BaTe3(001) covered by SiO2(110) [I-42d] by r²SCAN+rVV10 => closest atomic contact across the interface 2.36 angstrom